At the r²SCAN+rVV10 level, Al3Na9Sb2As4 (Ibam) shows a unit cell volume (72 atoms) of 1806 Å³ and a volume per atom of 25.08 Å³.